Compound & Symmetry & System & Theory & Remark & Result & observed \\
\hline
V2IrPd & Pmmn & - & r²SCAN & - & magnitude of m$_s$(V) with SOC 1.22 μ_B & - \\
Al$_3$BC & P6$_3$/mmc, #194 & electron carriers & r2SCAN + spin-orbit coupling & The undoped crystal's own electrons and holes change the coefficient by 10 μV/K or more up to 10¹⁹ per cm³ at 900 K, and the second set's often at heavier doping and lower temperature too. Those values hang on the gap, and on giving electrons and holes the same relaxation time. r2SCAN usually makes a gap too narrow. HSE06 gives these bands a gap of 0.99 eV & thermopower S with 1e+18 carriers/cm³ at 900 K -289 μV K⁻¹; thermopower S with 1e+19 carriers/cm³ at 900 K -386 μV K⁻¹; thermopower S with 1e+20 carriers/cm³ at 900 K -212 μV K⁻¹; thermopower S with 1e+21 carriers/cm³ at 900 K -87 μV K⁻¹ & - \\
In$_2$AlMoO$_6$ & R3, #146 & evaluated at temperature T = 600 K & r2SCAN+U & - & median phonon MFP for thermal transport 41 nm; median v$_g$ (heat carriers) 3.6 km/s; median relaxation time of heat-carrying phonons 9.3 ps & - \\
Ca$_3$SeF$_3$ & R$\bar{3}$, #148 & - & r²SCAN & without LO-TO splitting & highest-frequency Γ mode without LO–TO splitting 314 1/cm & - \\
Mg$_4$TeSe$_3$ & R3m, #160 & electron carriers & HSE06 + spin-orbit coupling & - & maximum S²σ/τ at 900 K for abs(S) ≥ 100 μV/K 9.3 ×10¹⁰ W/(m K² s) & - \\
Mg$_2$Zn$_3$O$_5$ & Imm2, #44 & -1.5% (001) biaxial strain & GGA-PBEsol & - & average electron effective mass 0.24 m0 & - \\
SrYb$_4$Si$_5$O$_{17}$ & P2$_1$/m, #11 & - & r²SCAN & - & oxygen 2p occupation number per atom 5.1; O 2p-band center vs. VBM (occupied states) -2.75 eV & - \\
HfTiVSe$_6$ & P3m1, #156 & - & DFT-LDA & - & average DOS within approximately ±0.2 eV of the Fermi level 0.393 states/eV per atom; spin polarisation of the electronic states near the Fermi level 39.32 %; largest single-site spin moment (m$_{max}$) 1.089 μ_B & - \\
Sr$_3$Ga$_3$SbSi$_2$O$_{14}$ & P321, #150 & - & r²SCAN & - & ordinary index of refraction n$_o$ (E ⊥ c) 1.753; refractive index for light polarized along the c axis 1.777 & - \\
ScPt5Ga & P4/mmm & - & r²SCAN & - & total DOS at the Fermi energy calculated with SOC 0.57 per eV per atom & - \\
1L-SnS/1L-ZrS$_2$ & - & - & r2SCAN+rVV10 & unreliable, as it has next to no gap & E$_b$ 17.86 meV Å⁻²; d$_{int}$ 3.194 Å; interfacial dipole step ΔV -0.464 eV & - \\
Ca$_2$MgSbO$_6$ & P2$_1$/c, #14 & 121Sb Mössbauer spectrum & r²SCAN & - & Sb isomer shift relative to InSb 8.57 mm/s; quadrupolar coupling constant at the Sb nucleus 0.65 mm/s; electric field gradient V$_{zz}$ at Sb -1.49 ×10²¹ V/m²; EFG asymmetry parameter η at the Sb site 0.33 & - \\
Mg$_2$RuO$_4$ & P4$_1$22, #91 & - & r²SCAN & - & B$_0$ 163 GPa & - \\
MnIr$_5$Al$_4$ & P4/mmm, #123 & - & r²SCAN & metallic, and in good metals electrons carry most of the heat & Pugh's ratio B/G 1.82; P-wave velocity V$_P$ 5.53 km/s; transverse speed of sound 3.12 km/s; mean sound speed 3.47 km/s; Debye temperature (Θ$_D$) 433 K; minimum phonon thermal conductivity 1.2 W/mK & - \\
perovskite BaSnO$_3$ & - & structure relaxed at the r²SCAN level & r2SCANh & - & computed bandgap energy 2.41 eV & band gap 2.99 eV (cubic perovskite, single crystal, 298 K, indirect, melt-grown, undoped, optical absorption) \\
Rb$_2$LiLa(BO$_3$)$_2$ & P2$_1$/c, #14 & evaluated at temperature T = 300 K & r²SCAN & - & phonon frequency below which 50% of the heat is carried for a grain size of 100 nm 39 1/cm; phonon frequency below which 90% of the heat is carried for a grain size of 100 nm 273 1/cm & - \\
Cd2PbS3 & P-3m1 & on the lattice of Mg2PbS3 & r²SCAN & - & average nearest-neighbor distance ⟨d$_{NN}$⟩ 2.700 Å; mean distance between the cadmium site and the 6 closest atoms 2.672 Å & - \\
Hf$_3$Cu$_2$Ge$_3$ & Cmcm, #63 & - & r²SCAN & - & average imaginary part of the interband relative permittivity (800–2500 nm) 29 & - \\
Gd$_3$Au$_3$Bi$_4$ & I$\bar{4}$3d, #220 & - & r2SCAN+rVV10 shifted to the HSE06 gap & - & refractive index extrapolated to infinite wavelength 5.26; high-frequency dielectric constant ε$_∞$ 27.6; real refractive index (589 nm) 4.76; E$_{onset}$ (direct absorption, α = 1/μm) 0.95 eV; computed offset of the absorption onset above the band gap 0.24 eV; E$_{onset}$ (direct absorption, α = 10/μm) 1.12 eV & - \\
AgAuS$_4$(010) surface & P2/c, #13 & terminated by Ag over 2 S, from the bulk band edges & r²SCAN & - & surface ionisation energy 4.92 eV & - \\
LaYAg$_2$(110) surface & Fm$\bar{3}$m, #225 & d$_{slab}$ = 7.8 Å & PET-MAD-S 1.6 (machine-learned potential) & - & surface formation energy 0.91 J m-2 & - \\
Al$_7$NSb$_6$ & I$\bar{4}$m2, #119 & - & r²SCAN & - & harmonic average of the effective mass of holes over crystal directions 0.223 m0 & - \\
KTaS$_5$ & P2$_1$/c, #14 & tantalum monovacancy (VTa), Wyck. 4e, frac. coords [0.04, 0.07, 0.74] & r2SCAN with HSE06 band edges & further charges may be stable & zero-phonon line for electron capture in charge state +1 1.78 eV; reorganisation energy λ for electron capture by a centre of charge +1 0.79 eV; mean energy of the phonons coupled to electron capture by a center of charge +1 25 meV; Huang–Rhys factor (lower bound) for electron capture in the +1 charge state 30.9; configuration-coordinate crossing-point barrier for electron capture by the +1 charge state 0.32 eV; photoluminescence peak energy for radiative recombination of a conduction-band electron with the defect in charge state +1 1.00 eV & - \\
Ca2Cu2Ga & Immm & temperature: 300 & self-consistent phonons (a learned potential corrected by r2SCAN, on DFT's structure as the potential relaxed it when warm) & - & lowest static mode wavenumber in the superlattice at 300 K from SCPH using an r2SCAN-corrected machine-learned force field 35 1/cm; static frequency of the softest cell-doubling mode at 300 K (SCPH, r2SCAN-corrected potential) 62 1/cm; static frequency of the lowest-lying zone-centre optic mode at 300 K by SCPH with an interatomic potential corrected to the r2SCAN level 101 1/cm; anharmonicity measure σ including zero-point motion at 300 K from SCPH with an r2SCAN-corrected potential 0.27; SCPH atomic volume at 300 K using an r2SCAN-corrected potential 20.85 Å^3/atom; SCPH phonon free energy at 300 K using a machine-learned potential corrected to r2SCAN -35.2 meV per atom & - \\
Ba$_2$ZnSbN & P2$_1$/m, #11 & evaluated at temperature T = 300 K & r2SCAN+rVV10 & - & size of cubic forces relative to harmonic forces in per cent for classical thermal motion 21; percent 4-phonon contribution to τ⁻¹ of heat-carrying phonons 10; percentage of κ$_{lat}$ carried by phonon coherences 5 & - \\
TiPt$_3$Zn$_2$ & P$\bar{3}$m1, #164 & - & r²SCAN & - & wavelength of the dip in reflectivity 470 nm; R$_{min}$ at the reflectivity dip 41 % & - \\
hexagonal NiSb(10$\bar{1}$0)/hexagonal MoTe$_2$(0001) stack & - & - & r2SCAN+rVV10 with HSE06 band edges & this method failed a lab check: a barrier's change between two metals on one substrate & Schottky barrier to the conduction band 0.573 eV; Schottky barrier to the valence band 0.636 eV & - \\
LiFeV(PO$_4$)$_2$F$_2$ & P1, #1 & - & r2SCAN+U & - & iron 3d occupation number per atom 5.6; Fe 3d-band center vs. VBM (occupied states) -6.23 eV; vanadium 3d occupation number per atom 2.9; V 3d-band center vs. VBM (occupied states) -3.46 eV; phosphorus 3p occupation number per atom 1.0; P 3p-band center vs. VBM (occupied states) -5.55 eV & - \\
Cu$_3$NbTe$_3$S & R3m, #160 & holes & r2SCAN + spin-orbit coupling & The undoped crystal's own electrons and holes change the coefficient by 10 μV/K or more up to 10¹⁸ per cm³ at 900 K, and the second set's often at heavier doping and lower temperature too. Those values hang on the gap, and on giving electrons and holes the same relaxation time. r2SCAN usually makes a gap too narrow. HSE06 gives these bands a gap of 1.39 eV & peak relaxation-time-normalized power factor at 300 K 6.7 ×10¹⁰ W/(m K² s); peak relaxation-time-normalized power factor at 600 K 20 ×10¹⁰ W/(m K² s); peak relaxation-time-normalized power factor at 900 K 32 ×10¹⁰ W/(m K² s) & - \\
C$_{0.38}$Si$_{0.24}$B$_{0.2}$N$_{0.18}$ glass (mass density 3.048 g cm⁻³) & - & - & r2SCAN+rVV10 & a learned potential made the glass; this method failed its lab check; its conductivities tend to be low & thermal conductivity (Allen-Feldman, 100 K) 0.504 W/mK; thermal conductivity (Allen-Feldman, 150 K) 0.868 W/mK; thermal conductivity (Allen-Feldman, 200 K) 1.17 W/mK; thermal conductivity (Allen-Feldman, 250 K) 1.40 W/mK; thermal conductivity (Allen-Feldman, 400 K) 1.82 W/mK; thermal conductivity (Allen-Feldman, 500 K) 1.96 W/mK & - \\
InRhF$_6$ & C2/m, #12 & freestanding sheet, N = 3 layers & r2SCAN+D3(BJ) & - & cleaving energy 0.31 J m-2 & - \\
Gd$_2$SnI$_2$ & P$\bar{3}$m1, #164 & - & r2SCAN+rVV10 & - & gadolinium 5d occupation number per atom 1.9; Gd 5d-band center vs. VBM (occupied states) -2.52 eV; gadolinium 4f occupation number per atom 7.1; Gd 4f-band center vs. VBM (occupied states) -5.78 eV; tin 5s occupation number per atom 1.4; Sn 5s-band center vs. VBM (occupied states) -6.88 eV & - \\